Computed values

At the r2SCAN+rVV10 level, MgAl2Te2Se2 (space group P1) shows a calculated direct band gap deformation potential ∂Eg,dir/∂ln V of 2.11 eV and a hydrostatic bulk modulus of 34.6 GPa.
At the r2SCAN meta-GGA level, AgGaCr4S8 (space group F-43m) shows a calculated direct band gap deformation potential ∂Eg,dir/∂ln V of 0.83 eV, a normalized volume derivative of the magnetic moment, (V/M)(dM/dV) of 0.41 and a hydrostatic bulk modulus of 90.9 GPa.
According to r2SCAN+U, MnV(P2O7)2 (space group P1) has a calculated direct band gap deformation potential ∂Eg,dir/∂ln V of 2.98 eV, a normalized volume derivative of the magnetic moment, (V/M)(dM/dV) of 0.01 and a hydrostatic bulk modulus of 51.4 GPa.
According to r2SCAN+U, Ag2ZnNiF6 (space group P-1) has a calculated direct band gap deformation potential ∂Eg,dir/∂ln V of -0.03 eV, a normalized volume derivative of the magnetic moment, (V/M)(dM/dV) of 0.00 and a hydrostatic bulk modulus of 98.8 GPa.